Simulation summary

Calculations on Mn5Co6Sb (space group Immm) with r2SCAN (remark: metallic, and in good metals electrons carry most of the heat) yield a Pugh ratio (K/G) of 1.73, a P-wave velocity V_P of 6.35 km s⁻¹, a shear sound velocity of 3.63 km s⁻¹, an average speed of sound of 4.03 km s⁻¹, a θ_D of 523 K and a minimum lattice thermal conductivity κ_min of 1.4 W/m·K.
Calculations on MgPt6Al8 (space group R-3) with r2SCAN (remark: metallic, and in good metals electrons carry most of the heat) yield a Pugh ratio (K/G) of 2.04, a P-wave velocity V_P of 5.18 km s⁻¹, a shear sound velocity of 2.82 km s⁻¹, an average speed of sound of 3.15 km s⁻¹, a θ_D of 371 K and a minimum lattice thermal conductivity κ_min of 0.94 W/m·K.
With r2SCAN, we obtain for Ba2IrPtGe (space group P4/nmm) (remark: metallic, and in good metals electrons carry most of the heat) a Pugh ratio (K/G) of 2.48, a P-wave velocity V_P of 3.07 km s⁻¹, a shear sound velocity of 1.57 km s⁻¹, an average speed of sound of 1.76 km s⁻¹, a θ_D of 171 K and a minimum lattice thermal conductivity κ_min of 0.37 W/m·K.
Calculations on YScSbTe (space group R3m) with r²SCAN+rVV10 (remark: metallic, and in good metals electrons carry most of the heat) yield a Pugh ratio (K/G) of 1.72, a P-wave velocity V_P of 4.52 km s⁻¹, a shear sound velocity of 2.59 km s⁻¹, an average speed of sound of 2.87 km s⁻¹, a θ_D of 284 K and a minimum lattice thermal conductivity κ_min of 0.59 W/m·K.
Calculations on TiNi12Si3 (space group P4/mmm) with r2SCAN (remark: metallic, and in good metals electrons carry most of the heat) yield a Pugh ratio (K/G) of 2.13, a P-wave velocity V_P of 6.82 km s⁻¹, a shear sound velocity of 3.67 km s⁻¹, an average speed of sound of 4.09 km s⁻¹, a θ_D of 554 K and a minimum lattice thermal conductivity κ_min of 1.6 W/m·K.
With r2SCAN, we obtain for WPd2Cu (space group P4/mmm) (remark: metallic, and in good metals electrons carry most of the heat) a Pugh ratio (K/G) of 2.34, a P-wave velocity V_P of 4.99 km s⁻¹, a shear sound velocity of 2.61 km s⁻¹, an average speed of sound of 2.92 km s⁻¹, a θ_D of 359 K and a minimum lattice thermal conductivity κ_min of 0.97 W/m·K.
With r2SCAN, we obtain for PdPtZn (space group Cmmm) (remark: metallic, and in good metals electrons carry most of the heat) a Pugh ratio (K/G) of 3.43, a P-wave velocity V_P of 4.36 km s⁻¹, a shear sound velocity of 2.00 km s⁻¹, an average speed of sound of 2.25 km s⁻¹, a θ_D of 276 K and a minimum lattice thermal conductivity κ_min of 0.79 W/m·K.
With r2SCAN, we obtain for HfPSe (space group Immm) (remark: metallic, and in good metals electrons carry most of the heat) a Pugh ratio (K/G) of 1.46, a P-wave velocity V_P of 5.14 km s⁻¹, a shear sound velocity of 3.07 km s⁻¹, an average speed of sound of 3.40 km s⁻¹, a θ_D of 380 K and a minimum lattice thermal conductivity κ_min of 0.89 W/m·K.
With r2SCAN, we obtain for Sr2Pd3AlGe4 (space group P-4m2) (remark: metallic, and in good metals electrons carry most of the heat) a Pugh ratio (K/G) of 2.84, a P-wave velocity V_P of 4.37 km s⁻¹, a shear sound velocity of 2.14 km s⁻¹, an average speed of sound of 2.40 km s⁻¹, a θ_D of 264 K and a minimum lattice thermal conductivity κ_min of 0.65 W/m·K.
With r2SCAN, we obtain for HfZr2InB (space group P4/mmm) (remark: metallic, and in good metals electrons carry most of the heat) a Pugh ratio (K/G) of 1.40, a P-wave velocity V_P of 5.44 km s⁻¹, a shear sound velocity of 3.29 km s⁻¹, an average speed of sound of 3.64 km s⁻¹, a θ_D of 400 K and a minimum lattice thermal conductivity κ_min of 0.91 W/m·K.
Calculations on Ba3Al4O9 (space group P-1) with r2SCAN yield a Pugh ratio (K/G) of 2.58, a P-wave velocity V_P of 5.42 km s⁻¹, a shear sound velocity of 2.74 km s⁻¹, an average speed of sound of 3.07 km s⁻¹, a θ_D of 364 K and a minimum lattice thermal conductivity κ_min of 0.96 W/m·K.
With r2SCAN, we obtain for Sr3HfTi2O9 (space group P-3m1) a Pugh ratio (K/G) of 1.61, a P-wave velocity V_P of 7.46 km s⁻¹, a shear sound velocity of 4.35 km s⁻¹, an average speed of sound of 4.82 km s⁻¹, a θ_D of 617 K and a minimum lattice thermal conductivity κ_min of 1.7 W/m·K.
With r2SCAN, we obtain for LiBeAs (space group P4/nmm) a Pugh ratio (K/G) of 1.51, a P-wave velocity V_P of 5.54 km s⁻¹, a shear sound velocity of 3.28 km s⁻¹, an average speed of sound of 3.64 km s⁻¹, a θ_D of 445 K and a minimum lattice thermal conductivity κ_min of 1.1 W/m·K.
Calculations on Ti6AlSb (space group Amm2) with r2SCAN (remark: metallic, and in good metals electrons carry most of the heat) yield a Pugh ratio (K/G) of 2.20, a P-wave velocity V_P of 6.06 km s⁻¹, a shear sound velocity of 3.22 km s⁻¹, an average speed of sound of 3.60 km s⁻¹, a θ_D of 415 K and a minimum lattice thermal conductivity κ_min of 1.0 W/m·K.
With r2SCAN, we obtain for CaCoGa3 (space group C2/m) (remark: metallic, and in good metals electrons carry most of the heat) a Pugh ratio (K/G) of 1.82, a P-wave velocity V_P of 4.89 km s⁻¹, a shear sound velocity of 2.75 km s⁻¹, an average speed of sound of 3.06 km s⁻¹, a θ_D of 351 K and a minimum lattice thermal conductivity κ_min of 0.86 W/m·K.
With r2SCAN, we obtain for 4H-Ge (space group P63/mmc) a Pugh ratio (K/G) of 1.29, a P-wave velocity V_P of 5.24 km s⁻¹, a shear sound velocity of 3.23 km s⁻¹, an average speed of sound of 3.57 km s⁻¹, a θ_D of 374 K and a minimum lattice thermal conductivity κ_min of 0.81 W/m·K. When Ge (Fd-3m) is measured, the longitudinal speed of sound is 5.41 km/s and the transverse speed of sound is 3.18 km/s (298 K, quasi-isotropic). When Ge (phase not stated) is measured, the Debye temperature is 374 K (low temperature limit).
With r2SCAN, we obtain for Ru2ZrGa (space group Fm-3m) (remark: metallic, and in good metals electrons carry most of the heat) a Pugh ratio (K/G) of 2.60, a P-wave velocity V_P of 5.61 km s⁻¹, a shear sound velocity of 2.83 km s⁻¹, an average speed of sound of 3.17 km s⁻¹, a θ_D of 380 K and a minimum lattice thermal conductivity κ_min of 1.0 W/m·K.
With r2SCAN, we obtain for Fe2Sb3Se (space group Pm) (remark: metallic, and in good metals electrons carry most of the heat) a Pugh ratio (K/G) of 1.11, a P-wave velocity V_P of 4.25 km s⁻¹, a shear sound velocity of 2.72 km s⁻¹, an average speed of sound of 2.99 km s⁻¹, a θ_D of 327 K and a minimum lattice thermal conductivity κ_min of 0.73 W/m·K.
Calculations on hambergite (Be2(BO3)(OH)) with r2SCAN yield a Pugh ratio (K/G) of 1.20, a P-wave velocity V_P of 8.41 km s⁻¹, a shear sound velocity of 5.28 km s⁻¹, an average speed of sound of 5.82 km s⁻¹, a θ_D of 859 K and a minimum lattice thermal conductivity κ_min of 2.6 W/m·K.
Calculations on Sc6Ni5Pd (space group Cmmm) with r2SCAN (remark: metallic, and in good metals electrons carry most of the heat) yield a Pugh ratio (K/G) of 2.46, a P-wave velocity V_P of 5.58 km s⁻¹, a shear sound velocity of 2.87 km s⁻¹, an average speed of sound of 3.21 km s⁻¹, a θ_D of 380 K and a minimum lattice thermal conductivity κ_min of 0.99 W/m·K.
Calculations on SrVTeO6 (space group P312) with r2SCAN yield a Pugh ratio (K/G) of 2.33, a P-wave velocity V_P of 5.79 km s⁻¹, a shear sound velocity of 3.02 km s⁻¹, an average speed of sound of 3.38 km s⁻¹, a θ_D of 421 K and a minimum lattice thermal conductivity κ_min of 1.1 W/m·K.
With r2SCAN, we obtain for brannerite-type ZnV2O6 a Pugh ratio (K/G) of 1.62, a P-wave velocity V_P of 5.02 km s⁻¹, a shear sound velocity of 2.92 km s⁻¹, an average speed of sound of 3.24 km s⁻¹, a θ_D of 432 K and a minimum lattice thermal conductivity κ_min of 1.2 W/m·K.
With r2SCAN, we obtain for Gd2W2O9 (space group P-1) a Pugh ratio (K/G) of 2.10, a P-wave velocity V_P of 4.83 km s⁻¹, a shear sound velocity of 2.61 km s⁻¹, an average speed of sound of 2.91 km s⁻¹, a θ_D of 372 K and a minimum lattice thermal conductivity κ_min of 1.0 W/m·K.
Calculations on K2U3O8(TeO3)2 (space group P-1) with r2SCAN yield a Pugh ratio (K/G) of 1.56, a P-wave velocity V_P of 3.26 km s⁻¹, a shear sound velocity of 1.92 km s⁻¹, an average speed of sound of 2.12 km s⁻¹, a θ_D of 246 K and a minimum lattice thermal conductivity κ_min of 0.59 W/m·K.